Simulation summary

crystal, space group, functional, result
Cs2KCd3P3, "P4/nmm, tetragonal", r2SCAN, cell volume 515.7 Å³; number of atoms in the cell 18
Co3FeO4(OH)4, "Cm, monoclinic", r2SCAN, volume of the conventional unit cell 231.4 Å³; number of atoms in the cell 32
In2Ga3PAs4, "R3m, rhombohedral", PET-OMAD-S (machine-learned potential), cell volume V (hexagonal axes) 731.0 Å³; number of formula units Z 3
CoPd5ZnS2, "I-4m2, tetragonal", r2SCAN, unit-cell volume 275.0 Å³; number of formula units Z 2
LiBiHf2O6, P4/mmm, r2SCAN, conventional cell volume 135.4 Å³; number of atoms in the cell 10
SrY3Cu4O8, "R-3m, rhombohedral", r2SCAN, cell volume V (hexagonal axes) 765.1 Å³; number of formula units Z 3
ordered Al0.5Ga1.5O3, "Cm, monoclinic", PBE, unit cell volume 212.0 Å³; number of atoms in the cell 20
Tl2S3, "P6_1, hexagonal", r2SCAN, cell volume 847.8 Å³; number of formula units Z 6